Simulation summary

compound & space group & method & remark & result \\
\hline
barium calcium titanium oxide (Ba$_{3}$CaTi$_{4}$O$_{12}$) & Amm2 & r2SCAN & - & unit cell volume 510.0 Å³; number of formula units Z 2 \\
PtCuAl3 & P3m1 & PET-MAD-S 1.6 (machine-learned potential) & - & cell volume V 76.96 Å³; number of atoms in the cell 5 \\
intermetallic LaPt$_{4}$Pd & P6/mmm & PBEsol & - & volume of the unit cell (12 atoms) 218.2 Å³ \\
lanthanum scandium zinc carbide (La$_{3}$Sc$_{3}$Zn$_{2}$C$_{2}$) & P-4m2 & PBEsol & - & unit cell volume (Z = 1) 214.9 Å³ \\
chromium vanadium oxide (CrVO$_{3}$) & C2 & r²SCAN+U & - & unit cell volume (Z = 8) 397.2 Å³ \\
intermetallic CaIn$_{2}$Ga$_{2}$ & I4/mmm & r2SCAN & - & unit-cell volume (Z = 2) 236.8 Å³ \\
Ca2ScTaO6 & Fm-3m & r2SCAN & - & unit cell volume 513.0 Å³; number of atoms in the cell 40 \\
Ba$_{3}$Se$_{2}$Po & P-3m1 & r²SCAN+D3(BJ)-ATM & - & cell volume V (Z = 1) 235.2 Å³ \\
intermetallic MgCdIn & P4mm & r2SCAN & - & cell volume (Z = 2) 136.3 Å³; volume per atom 22.72 Å³ \\
MgHfO3 & R3c & PBE & - & unit cell volume (hexagonal axes, Z = 6) 348.6 Å³; volume per atom 11.62 Å³ \\
intermetallic MnFe$_{2}$PtPd$_{2}$ & C2/m & PBEsol & - & cell volume 163.7 Å³; number of formula units Z 2 \\
intermetallic La$_{2}$Rh$_{2}$Al & Cmce & r2SCAN & - & unit cell volume (20 atoms) 447.2 Å³; volume per atom 22.36 Å³ \\
calcium lead magnesium bromide (Ca$_{5}$Pb$_{2}$MgBr$_{16}$) & Cm & HSEsol & - & volume of the conventional unit cell 1636 Å³; number of formula units Z 2 \\
intermetallic Fe$_{13}$Mn$_{3}$ & P4/mmm & MEAM (force field) & - & unit-cell volume 189.2 Å³; number of atoms in the cell 16 \\
γ-MgH$_{2}$ & Pbcn & PBEsol & - & cell volume V 117.9 Å³; number of atoms in the cell 12; volume per atom 9.828 Å³ \\
gallium antimonide (Ga$_{9}$Sb$_{13}$) & Amm2 & r²SCAN+rVV10 & - & volume of the conventional unit cell (Z = 2) 1319 Å³; volume per atom 29.98 Å³ \\
Rb2RhF6 & P-3m1 & r2SCAN & - & unit cell volume (9 atoms) 144.8 Å³; volume per atom 16.08 Å³ \\
intermetallic La$_{4}$YAu$_{2}$Bi & P2$_{1}$2$_{1}$2$_{1}$ & r²SCAN+rVV10 & - & unit cell volume 989.4 Å³; number of atoms in the cell 32 \\
calcium rhodium nitride (CaRhN) & P4$_{2}$/mmc & SCAN+rVV10 & - & volume of the unit cell (Z = 2) 95.37 Å³ \\
intermetallic Pt$_{2}$Cu$_{3}$Ag$_{3}$ & Fmmm & r²SCAN+D3(BJ)-ATM+SOC & - & unit cell volume (Z = 4) 463.0 Å³ \\
KScSeTe & R3m & PET-MAD-S 1.6 (machine-learned potential) & - & volume of the unit cell (hexagonal axes, Z = 3) 350.2 Å³ \\
TeO$_{2}$ & Fdd2 & PET-OMat-S (machine-learned potential) & doubtful: it relaxed to a cell whose proportions differ from the given one's by over 8% & volume of the conventional unit cell 399.9 Å³; number of atoms in the cell 24 \\
MgOF & C2/m & r2SCAN & - & unit cell volume 118.1 Å³; number of atoms in the cell 12 \\
SmSI-type HfNCl & - & r²SCAN+D4 & - & volume of the unit cell (hexagonal axes) 308.9 Å³; number of atoms in the cell 18; volume per atom 17.16 Å³ \\
intermetallic V$_{2}$Ir$_{3}$Ga & P4/mmm & r²SCAN+SOC & - & conventional cell volume 82.30 Å³; number of formula units Z 1 \\
C32H28F6N8O4Zn & P-1 & r²SCAN+rVV10 & - & unit-cell volume 765.5 Å³; number of formula units Z 1 \\
scandium cobalt boride (ScCoB$_{2}$) & Pnma & r2SCAN & - & unit cell volume 160.3 Å³; number of atoms in the cell 16 \\
gadolinium yttrium bromide (GdYBr$_{6}$) & C2 & r²SCAN+rVV10 & - & unit cell volume 558.1 Å³; number of formula units Z 2 \\
intermetallic CaHf$_{4}$Ir$_{5}$ & P4/mmm & r2SCAN & - & volume of the conventional unit cell 181.5 Å³; number of atoms in the cell 10 \\
BaSrBiAlO$_{6}$ & I-4 & r2SCAN & - & unit-cell volume 260.0 Å³; number of atoms in the cell 20 \\
Tl2FeIrO6 & R-3 & r²SCAN+U & - & volume of the unit cell (hexagonal axes, 30 atoms) 353.1 Å³ \\
Na$_{4}$PbGe$_{2}$Te$_{6}$ & C2 & r²SCAN+rVV10 & - & volume of the conventional unit cell (Z = 2) 809.1 Å³ \\